Computed values

When tetragonal Sr2MgRhO6 (I4/m) is calculated with DFT-r2SCAN, the field gradient Vzz (Sr) is -2.76 ×10²¹ V/m², the field gradient's asymmetry (Sr) is 0.00, the quadrupole coupling size (Sr) is 20.3 MHz, the highest NQR line (Sr) is 3.39 MHz, the field gradient Vzz (Mg) is 0.161 ×10²¹ V/m² and the field gradient's asymmetry (Mg) is 0.01.

When triclinic C26H27NO4 (P1) is calculated with r2SCAN+rVV10, the field gradient Vzz (N) is -12.4 ×10²¹ V/m², the field gradient's asymmetry (N) is 0.02, the quadrupole coupling size (N) is 6.15 MHz and the highest NQR line (N) is 4.65 MHz.

We ran DFT-r2SCAN on GaZr4N3 (P63/mmc) and found that its field gradient Vzz (Ga) is -16.0 ×10²¹ V/m², its field gradient's asymmetry (Ga) is 0.00, its quadrupole coupling size (Ga) is 66.3 MHz and its highest NQR line (Ga) is 33.2 MHz.

We ran DFT-r2SCAN on Sc2Zn3In (Fmmm) and found that its field gradient Vzz (In) is 12.1 ×10²¹ V/m², its field gradient's asymmetry (In) is 0.01, its quadrupole coupling size (In) is 225 MHz and its highest NQR line (In) is 37.5 MHz.

When monoclinic LiAc2SbS6 (P21/c) is calculated with DFT-r2SCAN, the field gradient Vzz (Li) is 0.048 ×10²¹ V/m², the field gradient's asymmetry (Li) is 0.82, the quadrupole coupling size (Li) is 0.047 MHz, the highest NQR line (Li) is 0.026 MHz, the field gradient Vzz (Ac) is -11.1 ×10²¹ V/m² and the field gradient's asymmetry (Ac) is 0.70.

We ran DFT-r2SCAN on post-perovskite NaMgF3 and found that its field gradient Vzz (Na) is -0.33 ×10²¹ V/m², its field gradient's asymmetry (Na) is 0.45, its quadrupole coupling size (Na) is 0.826 MHz, its highest NQR line (Na) is 0.427 MHz, its field gradient Vzz (Mg) is 0.79 ×10²¹ V/m² and its field gradient's asymmetry (Mg) is 0.43.

We ran r2SCAN+rVV10 on trigonal Ta3SeI4Br3 (P3m1) and found that its field gradient Vzz (Br) is -14.5 ×10²¹ V/m², its field gradient's asymmetry (Br) is 0.58, its quadrupole coupling size (Br) is 108 MHz and its highest NQR line (Br) is 57.0 MHz.

We ran r2SCAN+rVV10 on triclinic C17H11LaO11 (P-1) and found that its field gradient Vzz (La) is 8.71 ×10²¹ V/m², its field gradient's asymmetry (La) is 0.74, its quadrupole coupling size (La) is 43.4 MHz and its highest NQR line (La) is 8.76 MHz.

We ran DFT-r2SCAN on trigonal Ag4ZnIn7 (P-3m1) and found that its field gradient Vzz (Zn) is -4.18 ×10²¹ V/m², its field gradient's asymmetry (Zn) is 0.00, its quadrupole coupling size (Zn) is 12.3 MHz and its highest NQR line (Zn) is 3.70 MHz.

When tetragonal Zr5Ge2Sb (I4/mcm) is calculated with DFT-r2SCAN, the field gradient Vzz (Ge) is 8.66 ×10²¹ V/m², the field gradient's asymmetry (Ge) is 0.46, the quadrupole coupling size (Ge) is 41.0 MHz, the highest NQR line (Ge) is 6.72 MHz, the field gradient Vzz (Sb) is 6.22 ×10²¹ V/m² and the field gradient's asymmetry (Sb) is 0.00.

When LaY2Ag4Sn4 (Immm) is calculated with DFT-r2SCAN, the field gradient Vzz (La) is 3.63 ×10²¹ V/m², the field gradient's asymmetry (La) is 0.47, the quadrupole coupling size (La) is 18.1 MHz, the highest NQR line (La) is 3.79 MHz, the field gradient Vzz (Y) is 2.90 ×10²¹ V/m² and the field gradient's asymmetry (Y) is 0.05.

When orthorhombic Y6Pd5Sn (Cmmm) is calculated with DFT-r2SCAN, the field gradient Vzz (Sn) is 3.75 ×10²¹ V/m² and the field gradient's asymmetry (Sn) is 0.99.

We ran DFT-r2SCAN on Mg2MnRhAs2 (Ibam) and found that its field gradient Vzz (Mg) is -1.45 ×10²¹ V/m², its field gradient's asymmetry (Mg) is 0.02, its quadrupole coupling size (Mg) is 6.95 MHz, its highest NQR line (Mg) is 2.09 MHz, its field gradient Vzz (Mn) is 1.36 ×10²¹ V/m² and its field gradient's asymmetry (Mn) is 0.44.

When CaLaIn2 (P4/mmm) is calculated with DFT-r2SCAN, the field gradient Vzz (Ca) is 0.63 ×10²¹ V/m², the field gradient's asymmetry (Ca) is 0.00, the quadrupole coupling size (Ca) is 0.618 MHz, the highest NQR line (Ca) is 0.132 MHz, the field gradient Vzz (La) is -6.72 ×10²¹ V/m² and the field gradient's asymmetry (La) is 0.00.

We ran DFT-r2SCAN on orthorhombic NbWMo2B4 (Amm2) and found that its field gradient Vzz (Mo) is 2.08 ×10²¹ V/m², its field gradient's asymmetry (Mo) is 0.61, its quadrupole coupling size (Mo) is 1.11 MHz and its highest NQR line (Mo) is 0.312 MHz.

We ran DFT-r2SCAN on monoclinic MgRh (C2/m) and found that its field gradient Vzz (Mg) is -1.17 ×10²¹ V/m², its field gradient's asymmetry (Mg) is 0.21, its quadrupole coupling size (Mg) is 5.63 MHz, its highest NQR line (Mg) is 1.68 MHz, its field gradient Vzz (Rh) is 2.99 ×10²¹ V/m² and its field gradient's asymmetry (Rh) is 0.39.

When monoclinic RbCmW2O8 (C2/c) is calculated with DFT-r2SCAN, the field gradient Vzz (Rb) is 1.74 ×10²¹ V/m², the field gradient's asymmetry (Rb) is 0.62, the quadrupole coupling size (Rb) is 5.63 MHz, the highest NQR line (Rb) is 2.99 MHz, the field gradient Vzz (W) is 31.0 ×10²¹ V/m² and the field gradient's asymmetry (W) is 0.73.

When ZnSeO4 (Pnma) is calculated with DFT-r2SCAN, the field gradient Vzz (Zn) is 6.31 ×10²¹ V/m², the field gradient's asymmetry (Zn) is 0.94, the quadrupole coupling size (Zn) is 18.6 MHz, the highest NQR line (Zn) is 4.97 MHz, the field gradient Vzz (Se) is 1.80 ×10²¹ V/m² and the field gradient's asymmetry (Se) is 0.99.

When triclinic C15H13FN2S (P-1) is calculated with r2SCAN+rVV10, the field gradient Vzz (S) is -27.0 ×10²¹ V/m², the field gradient's asymmetry (S) is 0.64, the quadrupole coupling size (S) is 45.3 MHz, the highest NQR line (S) is 24.2 MHz, the field gradient Vzz (F) is 27.2 ×10²¹ V/m² and the field gradient's asymmetry (F) is 0.17.

We ran DFT-r2SCAN on trigonal Dy2O2(CN2) (P-3m1) and found that its field gradient Vzz (N) is 1.51 ×10²¹ V/m², its field gradient's asymmetry (N) is 0.00, its quadrupole coupling size (N) is 0.746 MHz and its highest NQR line (N) is 0.560 MHz.

We ran DFT-r2SCAN on tetragonal Zr3Rh2Pd (P4/mmm) and found that its field gradient Vzz (Rh) is -0.73 ×10²¹ V/m², its field gradient's asymmetry (Rh) is 0.00, its field gradient Vzz (Pd) is 1.31 ×10²¹ V/m², its field gradient's asymmetry (Pd) is 0.00, its quadrupole coupling size (Pd) is 20.9 MHz and its highest NQR line (Pd) is 6.28 MHz.

When tetragonal HfZr2Sb2 (P4/mbm) is calculated with DFT-r2SCAN, the field gradient Vzz (Hf) is -8.69 ×10²¹ V/m², the field gradient's asymmetry (Hf) is 0.00, the quadrupole coupling size (Hf) is 708 MHz, the highest NQR line (Hf) is 152 MHz, the field gradient Vzz (Zr) is -3.59 ×10²¹ V/m² and the field gradient's asymmetry (Zr) is 0.85.

We ran DFT-r2SCAN on orthorhombic Li2PdH5 (Cmcm) and found that its field gradient Vzz (Li) is 0.07 ×10²¹ V/m², its field gradient's asymmetry (Li) is 0.56, its quadrupole coupling size (Li) is 0.068 MHz, its highest NQR line (Li) is 0.036 MHz, its field gradient Vzz (Pd) is 3.45 ×10²¹ V/m² and its field gradient's asymmetry (Pd) is 0.10.

We ran DFT-r2SCAN on hexagonal LiMgCd6 (P-6m2) and found that its field gradient Vzz (Li) is 0.01 ×10²¹ V/m² and its field gradient Vzz (Mg) is -0.04 ×10²¹ V/m².

When BaZr2S4 (Cmcm) is calculated with DFT-r2SCAN, the field gradient Vzz (Ba) is 5.91 ×10²¹ V/m², the field gradient's asymmetry (Ba) is 0.44, the quadrupole coupling size (Ba) is 33.7 MHz, the highest NQR line (Ba) is 17.4 MHz, the field gradient Vzz (Zr) is -3.42 ×10²¹ V/m² and the field gradient's asymmetry (Zr) is 0.78.

When monoclinic Rh2Pt8Ag (C2/m) is calculated with DFT-r2SCAN, the field gradient Vzz (Rh) is -1.45 ×10²¹ V/m², the field gradient's asymmetry (Rh) is 0.66, the field gradient Vzz (Ag) is -0.40 ×10²¹ V/m² and the field gradient's asymmetry (Ag) is 0.81.

We ran DFT-r2SCAN on tetragonal Y2PdAl (P4/mmm) and found that its field gradient Vzz (Y) is 2.07 ×10²¹ V/m², its field gradient's asymmetry (Y) is 0.54, its field gradient Vzz (Pd) is 3.70 ×10²¹ V/m², its field gradient's asymmetry (Pd) is 0.00, its quadrupole coupling size (Pd) is 59.1 MHz and its highest NQR line (Pd) is 17.7 MHz.

We ran DFT-r2SCAN on tetragonal Ho2MgGe2 (P4/mbm) and found that its field gradient Vzz (Mg) is -0.37 ×10²¹ V/m², its field gradient's asymmetry (Mg) is 0.00, its quadrupole coupling size (Mg) is 1.77 MHz, its highest NQR line (Mg) is 0.530 MHz, its field gradient Vzz (Ge) is 9.72 ×10²¹ V/m² and its field gradient's asymmetry (Ge) is 0.80.

When monoclinic La6IrPt2N (P21/c) is calculated with DFT-r2SCAN, the field gradient Vzz (N) is -1.10 ×10²¹ V/m², the field gradient's asymmetry (N) is 0.89, the quadrupole coupling size (N) is 0.544 MHz and the highest NQR line (N) is 0.529 MHz.

We ran DFT-r2SCAN on monoclinic Sr2PrSbO6 (P21/c) and found that its field gradient Vzz (Sr) is -5.21 ×10²¹ V/m², its field gradient's asymmetry (Sr) is 0.11, its quadrupole coupling size (Sr) is 38.4 MHz, its highest NQR line (Sr) is 6.40 MHz, its field gradient Vzz (Sb) is 1.29 ×10²¹ V/m² and its field gradient's asymmetry (Sb) is 0.98.

We ran r2SCAN+rVV10 on orthorhombic Fr2LiAsS4 (Cmc21) and found that its field gradient Vzz (Li) is -0.029 ×10²¹ V/m², its field gradient's asymmetry (Li) is 0.21, its quadrupole coupling size (Li) is 0.028 MHz, its highest NQR line (Li) is 0.014 MHz, its field gradient Vzz (As) is 0.69 ×10²¹ V/m² and its field gradient's asymmetry (As) is 0.31.

We ran r2SCAN+rVV10 on Fr2U3S6 (C2/m) and found that its field gradient Vzz (Fr) is -31.3 ×10²¹ V/m² and its field gradient's asymmetry (Fr) is 0.00.